DFT results

* Hf2NbCN2 (P3m1, no. 156): DFT-LDA (remark: doubtful: it includes the strain energy of another functional's geometry) ΔHf -1.62 eV per atom
* Hf6Re2C7 (P-3m1, no. 164), no spin: r²SCAN ΔHf -0.77 eV per atom
* Li2PdPtH2 (P4/mmm, no. 123): vdW-DF-cx ΔHf -0.39 eV per atom
* GeAs2Te4 (R3m): vdW-DF3-opt2 ΔHf -0.03 eV per atom
* ordered MoTe1.4Se0.6 (R3m, no. 160): r2SCAN+rVV10 ΔHf -0.41 eV per atom
* TaRhCo2 (P4/mmm, no. 123): PET-OMat-S (machine-learned potential) ΔHf -0.34 eV per atom
* MoO3 (Cc): r2SCAN+rVV10 ΔHf -2.05 eV per atom [expt.: MoO3 (Pnma): formation enthalpy -176.5 kcal/mol (291 K)]
* Cs2NaSbCl6 double perovskite: PBEsol+D3 (remark: doubtful: it includes the strain energy of another functional's geometry) ΔHf -1.75 eV per atom
* Tl4AuI3 (Im-3m, no. 229): r2SCAN+rVV10 ΔHf -0.41 eV per atom
* InN: GGA-PBEsol ΔHf -0.01 eV per atom [expt.: formation enthalpy -4.8 kcal/mol (298 K)]
* CsBaSb (F-43m, no. 216): r²SCAN ΔHf -0.86 eV per atom
* BaCu (P63/mmc): r2SCAN+rVV10 ΔHf -0.02 eV per atom
* bct5 Si (I4/mmm): r²SCAN ΔHf 0.37 eV per atom
* BaSr2Al3Si3H3 (R3, no. 146): GGA-PBEsol ΔHf -0.48 eV per atom
* BaCu2O4 (Cmmm, no. 65): r2SCAN+rVV10 ΔHf -1.47 eV per atom
* Ca2NH (R-3m, no. 166): vdW-DF2 ΔHf -1.18 eV per atom
* VZr2N3 (I4/mmm, no. 139): r²SCAN (remark: not the ground state; doubtful) ΔHf -1.70 eV per atom
* Fe2VSbO6 (P1, no. 1): r2SCAN+U ΔHf -1.82 eV per atom
* Li2MgSiS4 (Pnma, no. 62): r²SCAN ΔHf -1.32 eV per atom
* LiPdH3 (Pm-3m, no. 221): GGA-PBEsol ΔHf -0.35 eV per atom
* Ge2SiO6 (C2, no. 5): r²SCAN ΔHf -2.17 eV per atom
* stannite Cu2ZnSiTe4: r²SCAN ΔHf -0.23 eV per atom
* HfNiGe (F-43m, no. 216): PET-OMat-S (machine-learned potential) ΔHf -0.74 eV per atom
* InSb2S4Cl (C2/m, no. 12): HSE06+D3 ΔHf -0.57 eV per atom